Calculated properties

BeAl2O4 (beryllium aluminium oxide) [Fd-3m] by r²SCAN+rVV10 → volume of the conventional unit cell (Z = 8) 453.0 Å³
L12 Pt3Zn [Pm-3m] by GGA-PBE → unit cell volume (Z = 1) 60.64 Å³
Rh2Te3 [R-3c] by r²SCAN → cell volume V (hexagonal axes) 695.4 Å³, number of formula units Z 6
Au5CoNi2 [I4/mmm] by PET-OMat-S (machine-learned potential) → unit cell volume 246.5 Å³, number of atoms in the cell 16, volume per atom 15.41 Å³
LuCuSbI [P3m1] by PET-OMat-S+D3(BJ) (machine-learned potential) → unit-cell volume (Z = 1) 114.6 Å³, volume per atom 28.65 Å³
Mn5FeAu2N2 [I4/mmm] by r²SCAN → unit-cell volume 256.0 Å³, number of atoms in the cell 20
Ti4O [Cmce] by r²SCAN → unit cell volume (20 atoms) 287.4 Å³
Nb2Ni4Al3Ge3 [I4/mmm] by HSE06 → cell volume V 320.5 Å³, number of atoms in the cell 24
half-Heusler MgPtSb by GGA-PBEsol → volume of the conventional unit cell 247.1 Å³, number of atoms in the cell 12
Po3Se4 [P2/c] by r²SCAN+rVV10 → unit cell volume (14 atoms) 426.6 Å³
BaLaNbO5 [P4/nmm] by r²SCAN → volume of the conventional unit cell (Z = 2) 265.6 Å³, volume per atom 16.60 Å³
TiCoSi [Pnma] by PET-OMAD-S (machine-learned potential) → cell volume V (Z = 4) 151.6 Å³
NbWMoSe6 [P3m1] by vdW-DF3-opt1 → unit cell volume 185.1 Å³, number of atoms in the cell 9, volume per atom 20.56 Å³
Mo2Co3Pt3 [P-4m2] by EAM (force field) → unit cell volume (8 atoms) 109.7 Å³
Ca2PbS3 [Immm] by r²SCAN → cell volume 293.4 Å³, number of atoms in the cell 12
LaPt2In2B [P4/mmm] by HSE06 → unit cell volume (6 atoms) 117.7 Å³
ZrMo2Mn [F-43m] by GGA-PBEsol → volume of the conventional unit cell (Z = 4) 244.5 Å³
InYSb2N4 [Pmm2] by GGA-PBE → unit-cell volume (8 atoms) 119.9 Å³
Sr6Zn5Al [Cmmm] by GGA-PBEsol → unit cell volume 679.4 Å³, number of formula units Z 2
Mg4CdHgSe6 [P1] by r²SCAN → volume of the conventional unit cell 325.7 Å³, number of formula units Z 1
Ca2Zn2GeSn [P-6m2] by GGA-PBEsol → volume of the unit cell (6 atoms) 133.5 Å³
Pb2MgZnSe4 [Pmmm] by GGA-PBEsol → unit cell volume 195.4 Å³, number of atoms in the cell 8, volume per atom 24.42 Å³
EuNi3N3 [P6/mmm] by r²SCAN → volume of the unit cell 84.28 Å³, number of formula units Z 1
NiRh2Te6 [P-31m] by r²SCAN → unit cell volume 219.6 Å³, number of atoms in the cell 9